DFT results

## Ti₃O₄F₂ (P4/mmm)
DFT (PBEsol) results
density: 4.34 g/cm³
states at Fermi level: 0.30 per eV per atom

## L12 ScAl₃
SevenNet-l3i5 (machine-learned potential) results
lowest optical phonon at the zone centre (negative if imaginary): 184.8 cm⁻¹